{"compound": "InTa4S8", "space_group": "P63/mmc", "method": "DFT-r2SCAN", "computed band gap with spin-orbit coupling [eV]": 0.00}
{"compound": "Ho5Tl3", "space_group": "P63/mcm", "method": "DFT-r2SCAN", "colour CIELAB (L*)": 78, "colour CIELAB (a*)": -3, "colour CIELAB (b*)": 9, "colour CIELAB (C*)": 9}
{"compound": "NaLi2PdCl6", "space_group": "P1", "method": "DFT-HSE06", "computed band gap [eV]": 1.8}
{"compound": "orthorhombic perovskite YCoO3", "method": "r2SCAN+U", "mean longitudinal polar phonon [meV]": 64}